{"formula": "Tl4GeS4", "sg": "Cc", "xc": "r2SCAN+SOC", "intrinsic S at T = 900 K (DOS scattering model) [uV/K]": -603}
{"formula": "filled skutterudite SrRu4Sb12(100) surface", "case": "outermost layer SrSb4, subsurface 4 Sb", "xc": "r²SCAN", "vacuum work function [eV]": 4.18}
{"formula": "Bi2Mg4O9", "sg": "P-3c1", "case": "conduction-band electrons", "xc": "r2SCAN+SOC", "900 K Seebeck coefficient when doped to 1e+18 carriers per cubic centimeter [uV/K]": -503}
{"formula": "BaPdF6", "sg": "R-3m", "xc": "HSE06", "calculated VBM–CBM gap [eV]": 4.30}
{"formula": "NaV3O5(PO4)2", "sg": "Pna21", "xc": "r2SCAN+U", "mass density [g/cc]": 2.93, "ΔE vs. competing phases [meV atom⁻¹]": 3}
{"formula": "ErAgTe2", "sg": "P-421m", "xc": "r2SCAN+rVV10 and r2SCAN", "wavenumber ν̃ of the most intense IR line [cm-1]": 114, "infrared intensity I_IR of the strongest IR-active phonon [km/mol]": 238, "IR intensity summed over all modes [km/mol]": 707, "maximum polar-mode LO frequency ω_LO [cm-1]": 168}
{"formula": "RbReO4", "sg": "I41/a", "xc": "r²SCAN", "frequency of the lowest Γ-point optical mode (negative values denote imaginary frequencies) [cm-1]": 44.98, "average high-frequency dielectric constant": 2.567, "zero-frequency electronic refractive index (directional average)": 1.602, "birefringence (n_e − n_o)": 0.025}
{"formula": "HfZr2STe5", "sg": "Cm", "xc": "LDA", "electronic density of states near the Fermi level (within about 0.2 eV) [states/eV per atom]": 0.249}
{"formula": "Ac(CN2)I", "sg": "P21/m", "xc": "r2SCAN shifted to the HSE06 gap", "refractive index for 589 nm light polarised parallel to the b-axis": 2.06, "refractive index at 589 nm nearly normal to the ab plane": 2.16, "index of refraction at 589 nm along a principal axis tilted 9° from a": 2.55}
{"formula": "hexagonal zinc monoselenide", "xc": "r2SCAN+SOC", "valence-band split-off energy [eV]": 0.37, "VB spin splitting [meV]": 0.00, "spin splitting of the conduction band [meV]": 0.00}
{"formula": "K2ZnCl2F2", "sg": "I4/mmm", "xc": "HSE06", "calculated VBM–CBM gap [eV]": 6.04}
{"formula": "TiCuAuZn", "sg": "F-43m", "xc": "r²SCAN", "calculated VBM–CBM gap [eV]": 0.00}
{"formula": "Ba4AmIr3O12", "sg": "C2/m", "xc": "r²SCAN", "formation enthalpy [eV per atom]": -2.17}
{"formula": "BaAl4S7", "sg": "Pmn21", "case": "F dopant on a S site, position 2a, x/a = 0, y/b = 0.86, z/c = 0.52", "xc": "HSE06", "(+1/−1) thermodynamic transition level above the valence band edge [eV]": 3.10, "(+1/−1) thermodynamic transition level below the conduction band edge [eV]": 1.05}
{"formula": "ZnNiTiO4", "sg": "Imma", "xc": "r2SCAN+U", "shear modulus G [GPa]": 69.9, "tensile modulus [GPa]": 186, "Poisson ratio": 0.33, "mass density [g/cc]": 5.28, "incompressibility K [GPa]": 181, "elastic anisotropy index Aᵁ": 0.60}
{"formula": "PdGeO4", "sg": "C2/m", "case": "at T = 600 K", "xc": "r2SCAN+rVV10", "phonon frequency at which cumulative κ_lat reaches 50% of the total [cm-1]": 99, "phonon frequency at which cumulative κ_lat reaches 90% of the total [cm-1]": 255}
{"formula": "Ca4Bi6O13", "sg": "Amm2", "xc": "r²SCAN", "position of the strongest Raman peak [cm-1]": 583, "area percentage of the strongest Raman peak": 15, "scattering efficiency of the most intense Raman band [×10⁻⁹ per cm per sr]": 440, "total Raman efficiency S_tot [×10⁻⁹ per cm per sr]": 3100, "average electronic dielectric constant": 4.99}
{"formula": "Ba3Nb2O2(PO4)4", "sg": "P-1", "case": "C on O's site, site 2i at 0.05 0.19 0.22, in the growth that favours it most", "xc": "r2SCAN with HSE06 band edges", "remark": "further charges may be stable", "formation energy with the Fermi level at midgap [eV]": 3.49}
{"formula": "Zn8O2(BO3)3(OH)3", "sg": "R32", "xc": "r²SCAN", "density-of-states mass of conduction electrons [mₑ]": 0.44, "300 K effective density of conduction-band states N_C [per cm³]": 7.3e+18, "ΔE to next CB [eV]": 2.73, "hole eff. mass [mₑ]": 10, "m*_DOS,h [mₑ]": 13, "N_V (300 K) [per cm³]": 1.2e+21}
{"formula": "Ta4Rh", "sg": "I4/m", "xc": "HSE06", "volume [A^3/atom]": 17.1}
{"formula": "half-Heusler niobium iron antimonide", "case": "elements: metals", "xc": "r²SCAN", "minimum anti-site pair energy [eV]": 3.67}
{"formula": "Ba3Mg2As4", "sg": "C2/m", "xc": "HSE06", "volume [A^3/atom]": 29.6}
{"formula": "K3Cr2P3S12", "sg": "P21/c", "xc": "HSE06+D3", "remark": "it relaxed far from the starting structure", "spin moment at the Cr site [μB]": 2.79}
{"formula": "MgZr3N", "sg": "Pmmm", "xc": "OFR2", "volume [A^3/atom]": 18.8}